Compound & Symmetry & Functional & Remark & Result \\
\hline
Si2F7 & C2/m, monoclinic & r²SCAN+D4 & - & unit cell volume 537.1 Å³; number of atoms in the cell 36 \\
KNaCdSnS4 & I-4, tetragonal & PET-OMat-S+D3(BJ) (machine-learned potential) & - & cell volume (Z = 2) 416.1 Å³ \\
Y3Sc2Ga3O12 garnet & - & r²SCAN & - & volume of the conventional unit cell 1944 Å³; number of atoms in the cell 160 \\
V2Ru4SiAs & P4/mmm, tetragonal & r²SCAN & - & unit cell volume 105.8 Å³; number of formula units Z 1; volume per atom 13.22 Å³ \\
Ni3Cu & Pmmn, orthorhombic & HISS & doubtful & conventional cell volume 96.93 Å³; number of atoms in the cell 8 \\
CaNiAl & Pbcm, orthorhombic & r²SCAN & - & cell volume V (Z = 4) 228.5 Å³; volume per atom 19.04 Å³ \\
MnNiSeS3 & Cm & rev-vdW-DF2 & - & cell volume 202.3 Å³; number of atoms in the cell 12; volume per atom 16.86 Å³ \\
Ti2PtPdSi4 & Pm, monoclinic & MACE-MPA-0 (machine-learned potential) & - & unit cell volume (Z = 1) 116.5 Å³ \\
Sn3Ge & P-4m2, tetragonal & r²SCAN & - & conventional cell volume 128.2 Å³; number of formula units Z 1 \\
MnCo2Sn & Fm-3m & GGA-PBEsol & - & cell volume V 205.4 Å³; number of atoms in the cell 16 \\
YSc2F9 & P-3m1, trigonal & GGA-PBE & - & cell volume V (Z = 1) 217.2 Å³; volume per atom 18.10 Å³ \\
SrCu2SiSSe3 & P1 & GGA-PBEsol & - & cell volume 174.0 Å³; number of formula units Z 1 \\
LiCoCuSi & F-43m & r²SCAN & - & unit cell volume (16 atoms) 175.5 Å³ \\
elpasolite Rb2NaNiF6 & - & r²SCAN & - & unit-cell volume 574.4 Å³; number of atoms in the cell 40 \\
BeZn3S4 & P-4m2, tetragonal & r²SCAN+D4 & - & unit cell volume 144.2 Å³; number of formula units Z 1 \\
HfTa & C2/m, monoclinic & GGA-PBEsol & - & volume of the unit cell (Z = 6) 233.1 Å³ \\
MgZr6Cd & P4/mmm, tetragonal & r²SCAN+rVV10 & - & cell volume V (8 atoms) 180.3 Å³ \\
LiMgMnMoO4 & I-4m2, tetragonal & r²SCAN+U & - & unit cell volume (16 atoms) 161.6 Å³ \\
HfZrTi2O8 & Cm, monoclinic & PET-MAD-S 1.6 (machine-learned potential) & - & cell volume 319.3 Å³; number of formula units Z 2 \\
ZrTi3Si4 & Pm & SevenNet-l3i5 (machine-learned potential) & - & conventional cell volume 125.9 Å³; number of atoms in the cell 8 \\
rock-salt ScAs & Fm-3m & PET-OMAD-S (machine-learned potential) & - & unit cell volume (8 atoms) 158.5 Å³ \\
Sn3S5Se & R3, rhombohedral & LDA & - & unit cell volume (hexagonal axes, 27 atoms) 602.7 Å³ \\
hexagonal P4O10 & - & r²SCAN0 & - & volume of the conventional unit cell (hexagonal axes) 1425 Å³; number of atoms in the cell 84 \\
K2Hg(CN)4 & Fd-3m & HSE06+D3 & - & unit cell volume (88 atoms) 2062 Å³ \\
AlIn3P2Sb2 & Cm, monoclinic & GGA-PBEsol & - & volume of the unit cell 449.4 Å³; number of atoms in the cell 16; volume per atom 28.09 Å³ \\
hexagonal Pd2Ge & P-62m & vdW-DF-cx & - & cell volume 135.2 Å³; number of formula units Z 3 \\
δ-NbN & - & r²SCAN+rVV10 & - & unit cell volume (8 atoms) 85.36 Å³; volume per atom 10.67 Å³ \\
Mg2Ga2Se4S & P-3m1, trigonal & vdW-DF3-opt2 & - & unit cell volume (9 atoms) 204.9 Å³ \\
KMoCl6 & R-3, rhombohedral & PET-OMat-S (machine-learned potential) & - & cell volume V (hexagonal axes) 751.2 Å³; number of atoms in the cell 24 \\
Al2TaSbO8 & Cm, monoclinic & PET-OMat-S (machine-learned potential) & - & unit cell volume 291.0 Å³; number of formula units Z 2; volume per atom 12.13 Å³ \\
Sr2Sb2O2S3 & C2/m, monoclinic & HSE06 & - & unit cell volume (18 atoms) 395.7 Å³ \\
PbSnSe2 & R-3m, rhombohedral & r²SCAN+rVV10 & - & unit cell volume (hexagonal axes, 12 atoms) 334.7 Å³ \\